Calculated properties

compound; space group; functional; remark; result
Cs2CaO2; Ibam, #72; r2SCAN; -; net moment 0.00 μB/formula unit
Mn3Pt12Al; P4/mmm, #123; r2SCAN; -; magnetic moment per formula unit 13.81 μB
YNi2B2; C2/c, #15; r²SCAN+rVV10; -; magnetic moment per formula unit 0.00 μB
Ba2MnSe2F2; P-4m2, #115; r2SCAN; -; total magnetic moment 0.00 μB per formula unit
RbK2FeF6; Fm-3m, #225; r²SCAN+U; the magnetic order is undecided; magnetic moment 5.0 μB/formula unit
GeSiO4; P3121; r²SCAN+rVV10; -; total magnetic moment 0.00 μB per formula unit
Sr2CuO2F2; I4/mmm, #139; r²SCAN+U; -; net moment per formula unit 0.00 μB
K2NiPdF6; Fm-3m, #225; r2SCAN; -; magnetic moment 0.00 μB per formula unit